Simulation summary

According to r2SCAN+U, Mg2Zn2NiO5 (R-3m) (remark: the magnetic order is undecided) has a magnetic moment of 0.00 μB per formula unit.

According to PBEsol, Li₇N₂F (R3m) has a magnetic moment of 0.00 μB per formula unit.

At the r2SCAN level, Fe₃Ca₂O₈ (C2) shows a magnetic moment of 0.00 μB per formula unit.

According to r2SCAN, RuNaO₂ (Fd3̄m) has a magnetic moment of 1.0 μB per formula unit.

According to r2SCAN+rVV10, RbGdSe4 (P4/nbm) has a magnetic moment of 0.00 μB per formula unit.

According to r2SCAN, Au₃Dy₃As₄ (I4̄3d) (remark: 4f moments left out) has a magnetic moment of 0.00 μB per formula unit.

According to SCAN, PdPt₂Ti (P4mm) (remark: doubtful; another spin order may be lower) has a magnetic moment of 0.61 μB per formula unit.

According to HSE06, tetragonal Heusler Rh₂FeSb has a magnetic moment of 3.57 μB per formula unit.

At the PBE+U level, VLi₅P₂O₉ (I4/mcm) (remark: another spin order may be lower) shows a magnetic moment of 2.00 μB per formula unit.

At the HSEsol level, GaHg₂AgSCl₃ (P1̄) shows a magnetic moment of 0.00 μB per formula unit.

At the PBEsol level, Nb5Te4 (I4/m) shows a magnetic moment of 0.00 μB per formula unit.

At the PBE level, TlRbSe₂ (I4/mcm) shows a magnetic moment of 0.00 μB per formula unit.

According to r2SCAN, AuPdTi₃ (I4mm) has a magnetic moment of 0.00 μB per formula unit.

At the HSEsol level, Mg3Cu4CdP4 (Pm) shows a magnetic moment of 0.00 μB per formula unit.

At the WC level, MoHfSr₃O₇ (I4mm) shows a magnetic moment of 0.01 μB per formula unit.

At the r2SCAN+rVV10 level, Sc₆AsSe₅ (C2/m) shows a magnetic moment of 0.00 μB per formula unit.

At the r2SCAN+rVV10 level, HgTe (mercury telluride) (P4₂/mnm) shows a magnetic moment of 0.00 μB per formula unit.

According to r2SCAN, Co₁₄Fe₃Y₂ (R3̄m) has a magnetic moment of 31.08 μB per formula unit.

At the r2SCANh level, LuAgTe2 (P3m1) shows a magnetic moment of 0.00 μB per formula unit.

At the PBE0 level, Zr₂BaF₁₀ (C2/m) shows a magnetic moment of 0.00 μB per formula unit.

At the r2SCAN level, Fe₃Ba₆Ge₅Po₅ (R3̄m) (remark: the magnetic order is undecided) shows a magnetic moment of 7.55 μB per formula unit.

At the LDA level, FeMnB₂ (Amm2) shows a magnetic moment of 3.78 μB per formula unit.

According to r2SCAN+rVV10, MnBaSe₃ (P6₃/mmc) has a magnetic moment of 0.00 μB per formula unit.

At the r2SCAN level, VRuAgAu (Pmmm) (remark: doubtful; another spin order may be lower) shows a magnetic moment of 1.17 μB per formula unit.

According to r2SCAN, ZrNiSb (Pnma) has a magnetic moment of 0.00 μB per formula unit.

At the r2SCAN level, CsGaTeSe (C2/c) shows a magnetic moment of 0.00 μB per formula unit.

At the r2SCAN level, SnCuPd₅La (P4/mmm) shows a magnetic moment of 0.00 μB per formula unit.

At the r2SCAN level, WAg₂Te₄ (I4̄2m) shows a magnetic moment of 0.00 μB per formula unit.

According to r2SCAN, Ni₂NbScP₁₆ (P312) has a magnetic moment of 0.00 μB per formula unit.

According to r2SCAN+rVV10, SeO2 (Cmce) has a magnetic moment of 0.00 μB per formula unit.

According to r2SCAN, SnMn (P6/mmm) has a magnetic moment of 0.00 μB per formula unit.

At the r2SCAN+rVV10 level, Ge₃Se₄ (P2₁2₁2₁) shows a magnetic moment of 0.00 μB per formula unit.